Sc6CuP2 in P-62m; r2SCAN; volume: 19 Å^3/atom
RaSrCaSeO6 in F-43m; r2SCAN; volume: 14 Å^3/atom
CsRbCd2P2 in P4mm; r2SCAN; volume: 29 Å^3/atom
Ca2Ce2H9 in I4/mmm; r2SCAN; volume: 13 Å^3/atom
MoGa6Al7Sb6As7N in R3; r²SCAN+rVV10; volume: 24 Å^3/atom
nickel rhodite in Imma; r²SCAN+U; volume: 11 Å^3/atom
ordered Mg0.25Cd0.75S0.75Se0.25 in P3m1, pressure: 1 GPa; r2SCAN; volume: 25 Å^3/atom
La8InGa2 in C2/m; r2SCAN; volume: 33 Å^3/atom
MgCoNi in Imma; r2SCAN; volume: 13 Å^3/atom
SiCO4 in I-4; PBE0; volume: 10 Å^3/atom
ordered Sn0.25Si0.25Ge0.5 in Fmm2, +1.5% biaxial strain parallel to (010); GFN1-xTB (tight binding); volume: 27 Å^3/atom
gold difluoride in Cmce; r²SCAN+rVV10; volume: 15 Å^3/atom